DFT results

According to r²SCAN+rVV10, Tl₂MgC₂O₆ (R3̄) has a cell volume (hexagonal axes, 33 atoms) of 471.2 Å³. At the r²SCAN level, the sodium copper plutonium selenide Na₂Cu₂PuSe₄ (C2/m) shows a unit cell volume (Z = 2) of 402.1 Å³. According to r²SCAN, La₈P₄Se₃ (C2/m) has a unit cell volume of 890.9 Å³, a number of formula units Z of 2 and a volume per atom of 29.70 Å³. According to r²SCAN, the rhodium copper telluride RhCuTe₄ (P2/m) has a unit cell volume of 154.7 Å³ and a number of atoms in the cell of 6. According to r²SCAN+rVV10, PbInSe2Br (P21/m) has a unit-cell volume of 305.3 Å³ and a number of atoms in the cell of 10. According to SevenNet-0 (machine-learned potential), rutile TiO2 (P42/mnm) has a cell volume (Z = 2) of 64.21 Å³ and a volume per atom of 10.70 Å³. According to r²SCAN, BaFeSb2O6 (R3) has a unit cell volume (hexagonal axes, 30 atoms) of 487.7 Å³. At the rev-vdW-DF2 level, the Ba-Cu-Ga compound Ba₂CuGa (R3m) shows a cell volume (hexagonal axes, 12 atoms) of 442.8 Å³ and a volume per atom of 36.90 Å³. According to GGA-PBEsol, In₃PAs₂ (P3m1) has a volume of the conventional unit cell (6 atoms) of 163.4 Å³. According to MACE-MPA-0 (machine-learned potential), Zn₂Mg₂S₃Se (Cmm2) has a volume of the conventional unit cell (16 atoms) of 361.6 Å³. According to r²SCAN, the Ca-Mg-Cu compound Ca₃MgCu₃ (Cmcm) has a cell volume (Z = 4) of 648.5 Å³ and a volume per atom of 23.16 Å³. At the r²SCAN level, MnCd₃₁O₁₆Te₁₆ (C2) shows a conventional cell volume of 3028 Å³ and a number of atoms in the cell of 128. At the HSE level, IrPt3 (Pmmm) shows a unit cell volume of 59.39 Å³ and a number of atoms in the cell of 4. According to HISS, Zn₃Mg₃S₂Te₄ (P3m1) has a volume of the unit cell (Z = 1) of 329.2 Å³ and a volume per atom of 27.43 Å³. According to r²SCAN+rVV10, the rhodium bismuth antimonide RhBiSb (P2₁/c) has a unit cell volume of 279.1 Å³ and a number of formula units Z of 4. According to r²SCAN, the sodium hydride NaH (R3m) has a cell volume (hexagonal axes) of 167.2 Å³, a number of formula units Z of 6 and a volume per atom of 13.93 Å³.